First-principles data

ensemble Monte Carlo (on r2SCAN's valleys corrected by HSE06) predicts that Cu3TaTe2Se2 (Cmm2) has a v_drift (electrons, F = 100 kV/cm) of 0.24 10⁷ cm/s. ensemble Monte Carlo (on r2SCAN's valleys corrected by HSE06) predicts that Ag2BeGeS4 (I-4) has a v_drift (electrons, F = 100 kV/cm) of 1.22 10⁷ cm/s.